Th7Rh3 (P63mc) was studied in OFR2, where its unit cell volume equals 530.4 Å³ and its number of atoms in the cell equals 20.
gamma′-Ni3Al (Pm-3m) was studied in EAM (force field), where its unit cell volume equals 44.11 Å³, its number of atoms in the cell equals 4 and its volume per atom equals 11.03 Å³.
Gd3AgO5 (R3m) was studied in r2SCAN+rVV10, where its unit cell volume (hexagonal axes, Z = 3) equals 423.4 Å³ and its volume per atom equals 15.68 Å³.
Cu3Ag6In2 (C2/m) was studied in DFT (PBEsol), where its unit cell volume equals 353.0 Å³ and its number of atoms in the cell equals 22.
Sr4Hf3O10 (I4/mmm) was studied in PET-OMat-S+D3(BJ) (machine-learned potential), where its unit cell volume (34 atoms) equals 491.6 Å³.
KGdS2 (R-3m) was studied in SevenNet-0 (machine-learned potential), where its unit cell volume (hexagonal axes, Z = 3) equals 322.7 Å³ and its volume per atom equals 26.89 Å³.
Li3Al2Nb3O12 (R-3) was studied in r2SCAN meta-GGA, where its unit cell volume (hexagonal axes) equals 1189 Å³ and its number of atoms in the cell equals 120.
Within DFT (PBE), CdZnSSe (R3m) is found to have a unit cell volume (hexagonal axes) of 295.6 Å³ and a number of formula units Z of 3.
Within DFT (PBEsol), Ti2Co3NiAl10 (Amm2) is found to have a unit cell volume (32 atoms) of 431.9 Å³.
WPd3 (Fmmm) was studied in EAM (force field), where its unit cell volume (Z = 4) equals 251.8 Å³ and its volume per atom equals 15.73 Å³.
Within rigid-ion Morse (force field), NiO (R-3m) is found to have a unit cell volume (hexagonal axes, 6 atoms) of 55.16 Å³ and a volume per atom of 9.193 Å³.
W3Pt (P2/m) was studied in HSE06 hybrid DFT, where its unit cell volume equals 62.67 Å³, its number of atoms in the cell equals 4 and its volume per atom equals 15.67 Å³.
Within DFT (PBEsol), CoNb3S6 (P6322) is found to have a unit cell volume (20 atoms) of 319.5 Å³.
Ru2Si (P63/mmc) was studied in DFT-LDA, where its unit cell volume (6 atoms) equals 77.06 Å³.
Ba2TaSnO6 (Fm-3m) was studied in DFT (PBE), where its unit cell volume (40 atoms) equals 622.8 Å³.
Within PET-MAD-S 1.6+D3(BJ) (machine-learned potential), NaZnAs (P4/nmm) is found to have a unit cell volume (Z = 2) of 116.2 Å³.